Calculated properties

formula  space group  theory  result
Al$_{2}$TiBr$_{8}$  Pnnm, orthorhombic  r²SCAN+U+rVV10  nearest neighbours (Al–Br) 2.26 Å; nearest neighbours (Ti–Br) 2.71 Å
Ru$_{2}$IrO$_{7}$  Cc, monoclinic  r²SCAN+rVV10  net moment 0.0 μB per atom